{"compound": "amorphous SrTiO3", "system": "In on Sr's site, mean over sites", "method": "DFT-HSE06", "remark": "this method missed its lab check; a learned potential made the glass", "vertical defect level above Ev, charge state 0 to +1 [eV]": 1.95, "vertical defect level below Ec, charge state 0 to +1 [eV]": 2.86, "vertical defect level above Ev, charge state 0 to -1 [eV]": 4.37, "vertical defect level below Ec, charge state 0 to -1 [eV]": 0.43, "vertical defect level above Ev, charge state -1 to 0 [eV]": 1.48, "vertical defect level below Ec, charge state -1 to 0 [eV]": 3.33}
{"compound": "Rb2PdAsP", "space_group": "P21/m, #11", "method": "MACE-MPA-0 (machine-learned potential)", "isotropic shear modulus μ (Hill approximation) [GPa]": 10.79, "Young's modulus (Voigt–Reuss–Hill average) [GPa]": 28.01, "highest phonon frequency at q = 0 for the cell used in the calculation [cm⁻¹]": 365.2, "ΔE_mix vs. Cmcm Rb2PdP2 and Cmcm Rb2PdAs2 [meV per atom]": -5.285, "Voigt-Reuss-Hill Poisson ratio ν_VRH": 0.298, "polycrystalline longitudinal sound velocity [km/s]": 3.016}